1. monoclinic BaIrO$_3$ (C2/c): DFT-r2SCAN electrons per atom (filled shells, Ba 5p) 5.9, band centre from the Fermi level (filled shells, Ba 5p) -12.06 eV, electrons per atom (filled shells, Ir 5d) 6.7, band centre from the Fermi level (filled shells, Ir 5d) -3.68 eV, electrons per atom (filled shells, O 2p) 5.0, band centre from the Fermi level (filled shells, O 2p) -4.21 eV
2. cubic Cs$_2$AgScCl$_6$ (Fm$\bar{3}$m): r²SCAN+rVV10 shifted to the HSE06 gap onset of direct absorption at 10 per μm 5.00 eV, direct absorption at 589 nm 0.00 per μm, efficiency of an ideal solar cell 0.5 μm thick by direct absorption 0.0 %
3. cubic VCoRhGa (F$\bar{4}$3m): DFT-r2SCAN Curie temperature 211 K, mean field temperature 248 K, magnon bandwidth 518 meV
4. HfTeSe (P21/m): r²SCAN+D4 barrier to sliding 2.23 meV/Å², barrier to sliding, at the harder gap if there are two 2.23 meV/Å²
5. anti-CdCl2-type Y$_2$C, ε$_{biax}$ = -1.6% in the (0001) plane: DFT-PBEsol lowest optical phonon at the zone centre (negative if imaginary) 138.7 cm⁻¹
6. SnMo2O6 (P21/c): DFT-r2SCAN density 6.60 g/cm³, energy above competing phases 14 meV/atom, cohesive energy 5.52 eV/atom, states at Fermi level 0.13 per eV per atom
7. monoclinic CsK$_2$NpO$_4$ (C2/m): r²SCAN+U nearest neighbours (Np–O) 1.98 Å, nearest neighbours (K–O) 2.64 Å, nearest neighbours (Cs–O) 3.02 Å
8. hexagonal VIrCo (P6$_3$/mmc): DFT-r2SCAN lowest optical phonon at the zone centre (negative if imaginary) 121.0 cm⁻¹